Formula  Space group  Case  Functional  Result
AgF₂O₆S₂  P2₁/c  -  HSE06  high-frequency dielectric constant ε_∞ 2.88; index of refraction (n) 1.70; birefringence 0.210; reflectivity below the band gap 0.067; electronic polarisability 15.2 Å³ per formula unit
Sc8InAl2  Immm  -  r2SCAN  PDOS(E_F) of scandium 3d orbitals per eV per atom of Sc 0.81; PDOS(E_F) of indium 5s orbitals per eV per atom of In 0.010; PDOS(E_F) of indium 5p orbitals per eV per atom of In 0.20; PDOS(E_F) of aluminum 3p orbitals per eV per atom of Al 0.19
wurtzite CuH  -  +1.2% biaxial strain in the (0001) plane  SevenNet-l3i5+D3(BJ) (machine-learned potential)  energy difference ΔE with respect to the unstrained lattice 0.931 meV atom⁻¹; direction-averaged in-plane stress σ_ip (positive for tension) 1.662 GPa
HfTiSe4  P2/m  -  HSE06 with spin–orbit coupling  thermoelectric power of the undoped crystal along its least conducting principal axis at 300 K -117 μV/K; thermoelectric power of the undoped crystal along its least conducting principal axis at 600 K 105 μV/K; thermoelectric power of the undoped crystal along its least conducting principal axis at 900 K 192 μV/K